Calculated properties

BaMg2Hf2O7 (#139), absolute temperature 300 K; DFT-r2SCAN; median group speed of heat-carrying modes in the direction of poorest heat conduction: 2.1 km/s; median lifetime of heat-carrying phonons along the direction of lowest thermal conductivity: 7.9 ps
Zr3Al3C5 (0001)/Ga2AsP (100) [zincblende (110)] interface; r²SCAN+rVV10 (remark: this method failed a lab check: work of separation); ideal work of separation: 1.93 J/m2
SnTaV3O12 (#161); r²SCAN shifted to the HSE06 gap; ordinary refractive index at 589 nm: 2.01; nc(589 nm): 2.00
HfTaSe4 (P2/m); r²SCAN+rVV10; unscreened Drude plasma energy: 3.46 eV; minimum unscreened plasma energy over polarizations: 1.17 eV; lowest plasmon energy: 19.92 eV; solar absorptivity of the opaque material: 62 %; visible transmittance T_vis at a film thickness of 10 nm: 52 %; width of the hyperbolic region: 0.52 eV
orthorhombic YF3, S_F center, 4c site (0.48, 0.25, 0.91); r²SCAN with HSE06 band edges (remark: further charges may be stable); unpaired electron number in the q = +3 state: 0.00; unpaired electron number in the q = +2 state: 1; unpaired electron number in the q = +1 state: 0.00; unpaired electron number in the q = 0 state: 1; unpaired electron number in the q = -1 state: 0.00
rock-salt KBr (Fm-3m); DFT-HSE06; E_onset (α = 10 μm⁻¹): 6.359 eV; R at 589 nm: 5.304 %; n at 589 nm: 1.598; extinction coefficient κ (λ = 589 nm): 0.000; n at 193 nm: 1.919; extinction coefficient κ (λ = 193 nm): 0.158 [experiment: refractive index = 1.53]
Sr2MnHfS5 (#36); DFT-r2SCAN; C44: 27.1 GPa; C55: 29.0 GPa; C66: 31.1 GPa
CaCu3Al5 (#63); DFT-r2SCAN; Vzz(Ca): -0.57 ×10²¹ V/m²; EFG asymmetry (Ca): 0.05; abs(CQ) for Ca: 0.558 MHz; highest nuclear quadrupole resonance frequency of calcium: 0.120 MHz
AlN, Zr_Al-Sc_Al complex; DFT-HSE06; binding energy Eb for Sc_Al^{×} + Zr_Al^{•} ⇌ (Sc_Al–Zr_Al)^{•} (positive means attraction): 0.01 eV; binding energy Eb for Sc_Al^{×} + Zr_Al^{×} ⇌ (Sc_Al–Zr_Al)^{×} (positive means attraction): 0.26 eV; binding energy Eb for Sc_Al^{×} + Zr_Al′ ⇌ (Sc_Al–Zr_Al)′ (positive means attraction): 0.69 eV
monolayer MoSSe (Se side down) on NiTe2; r²SCAN+rVV10; Wad (unrelaxed): 0.299 J/m2; interlayer spacing at the contact: 3.54 Å; contact work function: 4.65 eV; VL shift on addition of the two-dimensional layer: 0.679 eV
bixbyite In2O3 (Ia-3), Al on In's site next to C on O's site; PBE0; binding energy Eb for Al_In^{×} + C_O^{••} ⇌ (Al_In–C_O)^{••} (positive means attraction): 0.85 eV
InB4NAs4 (R3m), -1.2% biaxial strain in the (10-10) plane; DFT-PBEsol; frequency of the lowest Γ-point optical mode (negative values denote imaginary frequencies): 62.13 cm^-1
In2MoO4(TeO3)2 (#14), Nb_Mo center; r²SCAN+rVV10 with HSE06 band edges; zero-phonon line for electron capture in charge state 0: 2.71 eV; lattice reorganization energy λ (e⁻ capture, initial q = 0): 1.05 eV; average phonon energy ⟨ħω⟩ for electron trapping at a defect of charge 0: 60 meV; classical electron capture barrier for charge state 0: 0.65 eV; emission peak energy for radiative electron capture in charge state 0: 1.66 eV; free-to-bound emission linewidth at 300 K (electron capture in charge state 0): 0.65 eV
ZrSnO3 (R-3); DFT-HSE06; formation enthalpy: -2.55 eV per atom
AgIn5Se8 (#111), absolute temperature 300 K; r²SCAN+rVV10; frequency below which phonons contribute 50% of κL in 100 nm grains: 40 cm^-1; frequency below which phonons contribute 90% of κL in 100 nm grains: 69 cm^-1
ScTi5Ir6 (#71); DFT-r2SCAN; Im ε_inter at ħω = 0.5 eV: 20; Im ε_inter at ħω = 0.75 eV: 20; Im ε_inter at ħω = 1 eV: 23; Im ε_inter at ħω = 1.25 eV: 25; Im ε_inter at ħω = 1.5 eV: 25; Im ε_inter at ħω = 2 eV: 32